{"compound": "LiV4O10", "space_group": "P1", "method": "r²SCAN+U shifted to the HSE06 gap", "calculated energy difference ΔE (absorption onset minus band gap) [eV]": 0.11, "absorption threshold for vertical transitions at α = 10 μm⁻¹ [eV]": 3.47, "direct-transition absorption coefficient α(589 nm) [per μm]": 0.00, "ideal solar cell efficiency for a 0.5 μm thick absorber with direct absorption only [%]": 9.1}
{"compound": "CuScSnSe3", "space_group": "P21/m", "method": "r²SCAN shifted to the HSE06 gap", "calculated energy difference ΔE (absorption onset minus band gap) [eV]": 0.64, "absorption threshold for vertical transitions at α = 10 μm⁻¹ [eV]": 2.58, "direct-transition absorption coefficient α(589 nm) [per μm]": 1.9, "ideal solar cell efficiency for a 0.5 μm thick absorber with direct absorption only [%]": 14.6}
{"compound": "Ca2Cu2HfS5", "space_group": "C2/m", "method": "r²SCAN shifted to the HSE06 gap", "calculated energy difference ΔE (absorption onset minus band gap) [eV]": 0.24, "absorption threshold for vertical transitions at α = 10 μm⁻¹ [eV]": 2.95, "direct-transition absorption coefficient α(589 nm) [per μm]": 4.2, "ideal solar cell efficiency for a 0.5 μm thick absorber with direct absorption only [%]": 22.7}
{"compound": "AgIBr", "space_group": "P-1", "method": "r²SCAN+rVV10 shifted to the HSE06 gap", "calculated energy difference ΔE (absorption onset minus band gap) [eV]": 0.17, "absorption threshold for vertical transitions at α = 10 μm⁻¹ [eV]": 1.81, "ideal solar cell efficiency for a 0.5 μm thick absorber with direct absorption only [%]": 24.3}
{"compound": "PtTe2S6", "space_group": "C2/m", "method": "r²SCAN+rVV10 shifted to the HSE06 gap", "calculated energy difference ΔE (absorption onset minus band gap) [eV]": 0.24, "absorption threshold for vertical transitions at α = 10 μm⁻¹ [eV]": 2.17, "direct-transition absorption coefficient α(589 nm) [per μm]": 9.0, "ideal solar cell efficiency for a 0.5 μm thick absorber with direct absorption only [%]": 26.9}
{"compound": "InTiMoO6", "space_group": "P42nm", "method": "r²SCAN+U shifted to the HSE06 gap", "calculated energy difference ΔE (absorption onset minus band gap) [eV]": 0.06, "absorption threshold for vertical transitions at α = 10 μm⁻¹ [eV]": 3.14, "direct-transition absorption coefficient α(589 nm) [per μm]": 0.36, "ideal solar cell efficiency for a 0.5 μm thick absorber with direct absorption only [%]": 16.6}
{"compound": "CeNpN2Te", "space_group": "I4mm", "method": "r²SCAN shifted to the HSE06 gap", "calculated energy difference ΔE (absorption onset minus band gap) [eV]": 0.12, "absorption threshold for vertical transitions at α = 10 μm⁻¹ [eV]": 1.47, "direct-transition absorption coefficient α(589 nm) [per μm]": 35, "ideal solar cell efficiency for a 0.5 μm thick absorber with direct absorption only [%]": 30.4}
{"compound": "braggite PdPt3S4", "method": "r²SCAN shifted to the HSE06 gap", "calculated energy difference ΔE (absorption onset minus band gap) [eV]": 0.13, "absorption threshold for vertical transitions at α = 10 μm⁻¹ [eV]": 2.01, "direct-transition absorption coefficient α(589 nm) [per μm]": 18, "ideal solar cell efficiency for a 0.5 μm thick absorber with direct absorption only [%]": 26.7}
{"compound": "SrCr2PaO8", "space_group": "I-4m2", "method": "r²SCAN+U shifted to the HSE06 gap", "calculated energy difference ΔE (absorption onset minus band gap) [eV]": 1.30, "absorption threshold for vertical transitions at α = 10 μm⁻¹ [eV]": 3.46, "direct-transition absorption coefficient α(589 nm) [per μm]": 0.00, "ideal solar cell efficiency for a 0.5 μm thick absorber with direct absorption only [%]": 1.6}
{"compound": "Ba5BiSbO2", "space_group": "P4/mmm", "method": "r²SCAN+rVV10 shifted to the HSE06 gap", "calculated energy difference ΔE (absorption onset minus band gap) [eV]": 0.23, "absorption threshold for vertical transitions at α = 10 μm⁻¹ [eV]": 1.92, "direct-transition absorption coefficient α(589 nm) [per μm]": 12, "ideal solar cell efficiency for a 0.5 μm thick absorber with direct absorption only [%]": 22.9}
{"compound": "SrAs", "space_group": "P-6m2", "method": "r²SCAN+rVV10 shifted to the HSE06 gap", "calculated energy difference ΔE (absorption onset minus band gap) [eV]": 1.48, "absorption threshold for vertical transitions at α = 10 μm⁻¹ [eV]": 2.22, "direct-transition absorption coefficient α(589 nm) [per μm]": 2.0, "ideal solar cell efficiency for a 0.5 μm thick absorber with direct absorption only [%]": 4.7}
{"compound": "SrAg2SiSe2S2", "space_group": "C2", "method": "r²SCAN shifted to the HSE06 gap", "calculated energy difference ΔE (absorption onset minus band gap) [eV]": 1.37, "absorption threshold for vertical transitions at α = 10 μm⁻¹ [eV]": 3.35, "direct-transition absorption coefficient α(589 nm) [per μm]": 0.15, "ideal solar cell efficiency for a 0.5 μm thick absorber with direct absorption only [%]": 6.2}
{"compound": "C15H6CuN7S", "space_group": "Pmn21", "method": "r²SCAN+rVV10 shifted to the HSE06 gap", "calculated energy difference ΔE (absorption onset minus band gap) [eV]": 0.22, "absorption threshold for vertical transitions at α = 10 μm⁻¹ [eV]": 2.41, "direct-transition absorption coefficient α(589 nm) [per μm]": 2.7, "ideal solar cell efficiency for a 0.5 μm thick absorber with direct absorption only [%]": 20.9}
{"compound": "RbCrP2Se7", "space_group": "C2", "method": "r²SCAN+rVV10 shifted to the HSE06 gap", "calculated energy difference ΔE (absorption onset minus band gap) [eV]": 0.12, "absorption threshold for vertical transitions at α = 10 μm⁻¹ [eV]": 2.71, "direct-transition absorption coefficient α(589 nm) [per μm]": 0.00, "ideal solar cell efficiency for a 0.5 μm thick absorber with direct absorption only [%]": 12.8}
{"compound": "CaY2Se2S2", "space_group": "P2/m", "method": "r²SCAN+rVV10 shifted to the HSE06 gap", "calculated energy difference ΔE (absorption onset minus band gap) [eV]": 0.80, "absorption threshold for vertical transitions at α = 10 μm⁻¹ [eV]": 3.44, "direct-transition absorption coefficient α(589 nm) [per μm]": 0.00, "ideal solar cell efficiency for a 0.5 μm thick absorber with direct absorption only [%]": 4.5}
{"compound": "Bi2CuScS5", "space_group": "Cmc21", "method": "r²SCAN shifted to the HSE06 gap + spin-orbit coupling", "calculated energy difference ΔE (absorption onset minus band gap) [eV]": 0.21, "absorption threshold for vertical transitions at α = 10 μm⁻¹ [eV]": 2.25, "direct-transition absorption coefficient α(589 nm) [per μm]": 7.7, "ideal solar cell efficiency for a 0.5 μm thick absorber with direct absorption only [%]": 27.4}
{"compound": "CsK2IrO4", "space_group": "I4/mmm", "method": "r²SCAN shifted to the HSE06 gap", "calculated energy difference ΔE (absorption onset minus band gap) [eV]": 1.07, "absorption threshold for vertical transitions at α = 10 μm⁻¹ [eV]": 2.75, "direct-transition absorption coefficient α(589 nm) [per μm]": 0.0063, "ideal solar cell efficiency for a 0.5 μm thick absorber with direct absorption only [%]": 5.0}
{"compound": "Cu2ScO4", "space_group": "I41/a", "method": "r²SCAN shifted to the HSE06 gap", "calculated energy difference ΔE (absorption onset minus band gap) [eV]": 0.01, "absorption threshold for vertical transitions at α = 10 μm⁻¹ [eV]": 1.95, "direct-transition absorption coefficient α(589 nm) [per μm]": 23, "ideal solar cell efficiency for a 0.5 μm thick absorber with direct absorption only [%]": 26.9}
{"compound": "Na3NbF7", "space_group": "Cm", "method": "r²SCAN shifted to the HSE06 gap", "calculated energy difference ΔE (absorption onset minus band gap) [eV]": 0.07, "absorption threshold for vertical transitions at α = 10 μm⁻¹ [eV]": 8.09, "direct-transition absorption coefficient α(589 nm) [per μm]": 0.00, "ideal solar cell efficiency for a 0.5 μm thick absorber with direct absorption only [%]": 1.9}
{"compound": "Bi2VO5", "space_group": "Ama2", "method": "r²SCAN+U shifted to the HSE06 gap", "calculated energy difference ΔE (absorption onset minus band gap) [eV]": 0.25, "absorption threshold for vertical transitions at α = 10 μm⁻¹ [eV]": 4.38, "direct-transition absorption coefficient α(589 nm) [per μm]": 0.020, "ideal solar cell efficiency for a 0.5 μm thick absorber with direct absorption only [%]": 15.7}
{"compound": "CdGaSbS", "space_group": "R3m", "method": "r²SCAN+rVV10 shifted to the HSE06 gap", "calculated energy difference ΔE (absorption onset minus band gap) [eV]": 0.79, "absorption threshold for vertical transitions at α = 10 μm⁻¹ [eV]": 2.56, "direct-transition absorption coefficient α(589 nm) [per μm]": 7.6, "ideal solar cell efficiency for a 0.5 μm thick absorber with direct absorption only [%]": 20.6}
{"compound": "ScTaV2O6", "space_group": "R3", "method": "r²SCAN+U shifted to the HSE06 gap", "calculated energy difference ΔE (absorption onset minus band gap) [eV]": 0.27, "absorption threshold for vertical transitions at α = 10 μm⁻¹ [eV]": 2.74, "direct-transition absorption coefficient α(589 nm) [per μm]": 0.00, "ideal solar cell efficiency for a 0.5 μm thick absorber with direct absorption only [%]": 8.4}
{"compound": "Cs2PtBr4", "space_group": "P4/mmm", "method": "r²SCAN shifted to the HSE06 gap + spin-orbit coupling", "calculated energy difference ΔE (absorption onset minus band gap) [eV]": 1.59, "absorption threshold for vertical transitions at α = 10 μm⁻¹ [eV]": 4.66, "direct-transition absorption coefficient α(589 nm) [per μm]": 0.00, "ideal solar cell efficiency for a 0.5 μm thick absorber with direct absorption only [%]": 0.3}
{"compound": "CaFeTeO6", "space_group": "P-31c", "method": "r²SCAN+U shifted to the HSE06 gap", "calculated energy difference ΔE (absorption onset minus band gap) [eV]": 0.13, "absorption threshold for vertical transitions at α = 10 μm⁻¹ [eV]": 2.00, "direct-transition absorption coefficient α(589 nm) [per μm]": 11, "ideal solar cell efficiency for a 0.5 μm thick absorber with direct absorption only [%]": 20.8}
{"compound": "Li4FeGeO6", "space_group": "C2", "method": "r²SCAN+U shifted to the HSE06 gap", "calculated energy difference ΔE (absorption onset minus band gap) [eV]": 0.20, "absorption threshold for vertical transitions at α = 10 μm⁻¹ [eV]": 1.92, "direct-transition absorption coefficient α(589 nm) [per μm]": 2.6, "ideal solar cell efficiency for a 0.5 μm thick absorber with direct absorption only [%]": 13.4}
{"compound": "Fr5AgO2Se", "space_group": "P4/mmm", "method": "r²SCAN+rVV10 shifted to the HSE06 gap", "calculated energy difference ΔE (absorption onset minus band gap) [eV]": 1.02, "absorption threshold for vertical transitions at α = 10 μm⁻¹ [eV]": 3.21, "direct-transition absorption coefficient α(589 nm) [per μm]": 0.013, "ideal solar cell efficiency for a 0.5 μm thick absorber with direct absorption only [%]": 5.1}
{"compound": "RbCaZnF6", "space_group": "Imma", "method": "r²SCAN shifted to the HSE06 gap", "calculated energy difference ΔE (absorption onset minus band gap) [eV]": 0.09, "direct-transition absorption coefficient α(589 nm) [per μm]": 7.3, "ideal solar cell efficiency for a 0.5 μm thick absorber with direct absorption only [%]": 23.5}
{"compound": "BaSrMgSbAs", "space_group": "Cmc21", "method": "r²SCAN+rVV10 shifted to the HSE06 gap", "calculated energy difference ΔE (absorption onset minus band gap) [eV]": 0.35, "absorption threshold for vertical transitions at α = 10 μm⁻¹ [eV]": 2.36, "direct-transition absorption coefficient α(589 nm) [per μm]": 3.8, "ideal solar cell efficiency for a 0.5 μm thick absorber with direct absorption only [%]": 18.7}
{"compound": "Cs2Pb2S3", "space_group": "P21/c", "method": "r²SCAN+rVV10 shifted to the HSE06 gap", "calculated energy difference ΔE (absorption onset minus band gap) [eV]": 0.67, "absorption threshold for vertical transitions at α = 10 μm⁻¹ [eV]": 2.70, "direct-transition absorption coefficient α(589 nm) [per μm]": 0.00, "ideal solar cell efficiency for a 0.5 μm thick absorber with direct absorption only [%]": 10.6}
{"compound": "C28H22Cl2N2", "space_group": "P-1", "method": "r²SCAN+rVV10 shifted to the HSE06 gap", "calculated energy difference ΔE (absorption onset minus band gap) [eV]": 0.25, "absorption threshold for vertical transitions at α = 10 μm⁻¹ [eV]": 2.17, "direct-transition absorption coefficient α(589 nm) [per μm]": 0.00, "ideal solar cell efficiency for a 0.5 μm thick absorber with direct absorption only [%]": 10.2}
{"compound": "Li4Tb3ErTe8", "space_group": "R-3m", "method": "r²SCAN+rVV10 shifted to the HSE06 gap", "remark": "4f levels left out", "calculated energy difference ΔE (absorption onset minus band gap) [eV]": 1.26, "absorption threshold for vertical transitions at α = 10 μm⁻¹ [eV]": 2.84, "direct-transition absorption coefficient α(589 nm) [per μm]": 0.030, "ideal solar cell efficiency for a 0.5 μm thick absorber with direct absorption only [%]": 4.5}
{"compound": "ZnGa2S4", "space_group": "R-3m", "method": "r²SCAN+rVV10 shifted to the HSE06 gap", "calculated energy difference ΔE (absorption onset minus band gap) [eV]": 0.55, "absorption threshold for vertical transitions at α = 10 μm⁻¹ [eV]": 4.22, "direct-transition absorption coefficient α(589 nm) [per μm]": 0.00, "ideal solar cell efficiency for a 0.5 μm thick absorber with direct absorption only [%]": 7.0}